HSE06 predicts that CIn₂Pb [P6₃/mmc, hexagonal] (on the lattice of In2SnC) has a bulk elastic modulus of 86 GPa. HSE06 gives CsKPdS2 [Imm2] a theoretical band gap E_g of 2.16 eV. r2SCAN+rVV10 gives Bi₅Y [Cmmm, orthorhombic] a g(E_F) of 0.63 per eV per atom. r²SCAN gives the (0001) surface of KCu4As2 [R-3m] (ending in half a plane of K over As) an isotropic part of the surface stress tensor (positive for tension) of 0.2 N/m. r²SCAN predicts that MgWPt6 [Fm-3m] has an imaginary part of the dielectric constant due to interband transitions at 3 eV of 19 and an imaginary part of the dielectric constant due to interband transitions at 5 eV of 7.1. r2SCAN+U+rVV10 shifted to the HSE06 gap gives Cl₆MoPb [C2/c, monoclinic] a theoretical absorption onset energy minus bandgap of 0.07 eV, a direct absorption onset at α = 10 μm⁻¹ of 2.43 eV, a coefficient of direct absorption for 589 nm light of 0.28 per μm and an ideal solar cell efficiency for a 0.5 μm thick absorber with direct absorption only of 21.0 %. r2SCAN+rVV10 gives AcI₄Li [C2/m, monoclinic] a V/N of 41.9 A^3/atom. HSE06 gives CrCuS₃Sr [Cmcm, orthorhombic] a theoretical band gap E_g of 0.88 eV. PBEsol gives AsMo₂Sc₄Te [Cmmm, orthorhombic] an E_f of 0.13 eV atom⁻¹. HSE06 gives ordered In₀.₄Al₀.₆P₀.₄Sb₀.₆ [R3m, rhombohedral] a theoretical E_g^dir of 0.473 eV and a directionally averaged hole effective mass (harmonic mean) of 0.205 mₑ. r²SCAN gives Ag₃F₆Sr [Cmmm, orthorhombic] an electron occupation of the 4d subshell per silver atom of 9.7, a band center ε_4d − E_VBM of occupied Ag states of -1.84 eV, an electron occupation of the 2p subshell per fluorine atom of 5.7 and a band center ε_2p − E_VBM of occupied F states of -3.93 eV. HSE06 with r2SCAN's spin-orbit shift gives the 2D heterostructure MoₓW₁₋ₓS₂ (x = 0.25)/HfSeS a theoretical bandgap of HfSeS of 1.411 eV and a theoretical bandgap of Mo₀.₂₅W₀.₇₅S₂ of 2.048 eV. r2SCAN+rVV10 shifted to the HSE06 gap predicts that Cl₆F₂Sr [P1̄, triclinic] has a refractive index at 589 nm for light polarized at 42° to a of 1.54, a refractive index (589 nm, 26° from c) of 2.03 and a principal refractive index at 589 nm (3° from b) of 2.16. r²SCAN gives Ti3Fe2Ga [P4/mmm] an optical reflectivity R at 450 nm of 50 %, an optical reflectivity R at 550 nm of 52 %, an optical reflectivity R at 633 nm of 55 % and an optical reflectivity R at 650 nm of 55 %. r²SCAN gives La2PtZn [Amm2] a g(E_F) of 0.77 per eV per atom. r²SCAN predicts that Al₅NiPd₄ [P4/mmm, tetragonal] has a ⟨q_Bader⟩(Ni) of -1.71 e, a ⟨q_Bader⟩(Pd) of -1.82 e and a ⟨q_Bader⟩(Al) of 1.80 e. r2SCAN+rVV10 gives ordered Hg₀.₇₅Zn₀.₂₅S [P4̄3m, cubic] a theoretical E_g^dir of 0.40 eV and a theoretical SOC-corrected band gap of 0.36 eV. r²SCAN predicts that AlW₂ [P3̄m1, trigonal] has a g(E_F) of 0.49 per eV per atom. r²SCAN predicts that AuMn₂Zr₃ [P4/mmm, tetragonal] has a product of resistivity and electron mean free path along the least favourable axis of 15.0 ×10⁻¹⁶ Ω m² and a transport spin polarisation of 30 %. HSE06 predicts that Tl2Ag(CO3)2 [C2/m] has a theoretical E_g^dir of 1.77 eV and a theoretical SOC-corrected band gap of 1.74 eV. r2SCAN+rVV10 predicts that CsHf₃In₈Sc₉Se₂₄ [R3̄m, rhombohedral] has a ρ of 5.20 g cm⁻³, a signed distance to the hull of all other phases (positive above) of 43 meV per atom and an energy of cohesion of 4.66 eV atom⁻¹. HSE06 gives Co₂Si₂Ta [I4/mmm, tetragonal] an E_f of -0.35 eV atom⁻¹. r²SCAN gives Bi₂Co₂Zr₅ [Cmce, orthorhombic] a magnetization M of 0.00 Bohr magnetons per atom. PBEsol+D3 gives Al₅Ga₂P₇ [R3m, rhombohedral] a theoretical E_g^dir of 2.030 eV. PBEsol gives Ga substituting for Sn (11-fold site) in Sr3Sn5 [Cmcm] (1 in 20) a substitution energy of 0.26 eV. r2SCAN+rVV10 gives K4P3 [Cmcm] a g(E_F) of 0.29 per eV per atom. r²SCAN gives KLaTe2 [R-3m] a theoretical band gap E_g of 2.00 eV. r2SCAN+rVV10 gives non-crystalline Se₀.₅₃Ge₀.₃₃Te₀.₁₄ (remark: a learned potential made the glass) a harmonic specific heat at 500 K of 0.292 J/g·K and a harmonic specific heat at 600 K of 0.294 J/g·K. r²SCAN gives ordered Hf₃In₀.₇₅Al₀.₂₅ [P4/mmm, tetragonal] an imaginary part of the dielectric constant due to interband transitions at 3 eV of 14 and an imaginary part of the dielectric constant due to interband transitions at 5 eV of 7.4. HSE06 predicts that 4H-SiC(0001)/TiN(111) heterointerface with Pt atoms occupying Ti sites (3.05×10¹⁴ per cm²) (remark: a lone dopant may differ; an idealized interface; the same calculation in r2SCAN failed its lab check on Si and Ge) has a Schottky barrier height change for electrons relative to the clean interface of -0.51 eV. SevenNet-0 (machine-learned potential) predicts that Co₈Pd [I4/mmm, tetragonal] (+3% biaxial strain in the (001) plane, other dimensions held) has a lowest zone-center optical phonon frequency (negative if imaginary) of 84.35 cm⁻¹. r²SCAN predicts that CaGaP [Pnma, orthorhombic] has an electron occupation of the 4s subshell per gallium atom of 1.1, an occupied Ga 4s band center relative to the Fermi level of -7.80 eV, an electron occupation of the 4p subshell per gallium atom of 2.3, an electron occupation of the 3p subshell per phosphorus atom of 4.4 and an occupied P 3p band center relative to the Fermi level of -3.34 eV.